Simulation summary

Task: estimate the PET-OMat-S (machine-learned potential) result for Ag4 Ca1 Sr5 Zn2 (C2/m, no. 12).
Answer: cell volume (24 atoms) 712.5 Å³

Task: estimate the PET-OMat-S (machine-learned potential) result for Cd1 Mg1 Te2 (P-4m2, no. 115).
Answer: unit cell volume 141.7 Å³, number of formula units Z 1 and volume per atom 35.42 Å³

Q: What does r2SCAN give for Ba1 Mn3 O6 (C2/m, no. 12)?
A: The unit-cell volume is 459.6 Å³ and the number of atoms in the cell is 40.

Task: estimate the r2SCAN result for Ba2 C3 Ca1 Y2 (P-1, no. 2).
Answer: cell volume V 1464 Å³, number of atoms in the cell 48 and volume per atom 30.49 Å³

Q: What does r2SCAN give for Ba5 Ca1 Ga4 (C2/m, no. 12)?
A: The unit-cell volume is 812.4 Å³, the number of formula units Z is 2 and the volume per atom is 40.62 Å³.

Task: estimate the rev-vdW-DF2 result for Be3 Fe1 (P4/mmm, no. 123) (remark: not the ground state).
Answer: unit-cell volume (4 atoms) 33.50 Å³ and volume per atom 8.375 Å³

Q: What does r2SCAN+rVV10 give for antifluorite potassium sulphide?
A: The volume of the conventional unit cell (12 atoms) is 398.4 Å³.

Task: estimate the BEEF-vdW result for Cd1 In2 Ti2 Zr1 (I4/mmm, no. 139).
Answer: conventional cell volume (24 atoms) 487.3 Å³

Task: estimate the SevenNet-0 (machine-learned potential) result for Co2 Ir1 Ti3 (P-3m1, no. 164).
Answer: unit cell volume 167.7 Å³, number of formula units Z 2 and volume per atom 13.97 Å³

Task: estimate the PBE+D3(BJ) result for HfZrTiSe6 (P3m1).
Answer: cell volume V (Z = 1) 206.5 Å³ and volume per atom 22.95 Å³

Task: estimate the r2SCAN result for Cu1 Mg1 N4 P1 Si1 (I-4, no. 82).
Answer: unit cell volume 160.8 Å³ and number of atoms in the cell 16

Q: What does r2SCAN give for HoFeSi3 (I4mm)?
A: The volume of the unit cell is 154.7 Å³, the number of atoms in the cell is 10 and the volume per atom is 15.47 Å³.

Task: estimate the r2SCAN result for tetragonal yttrium oxyfluoride (P4/nmm, no. 129).
Answer: volume of the conventional unit cell 80.10 Å³ and number of atoms in the cell 6

Q: What does PET-MAD-S 1.6 (machine-learned potential) give for La1 Pd1 Si1 Sn2 (I4mm, no. 107)?
A: The cell volume V (Z = 2) is 227.8 Å³.

Task: estimate the PBEsol result for K3 O1 Rb1 (Pmma, no. 51).
Answer: unit-cell volume 528.1 Å³ and number of atoms in the cell 10

Q: What does PET-OMAD-S (machine-learned potential) give for tantala (Pmmn, no. 59) (remark: doubtful)?
A: The volume of the conventional unit cell (Z = 2) is 192.9 Å³.